Calculated properties

r²SCAN gives Pt3Mg2Y3 (No. 193) a formation enthalpy of -1.06 eV per atom.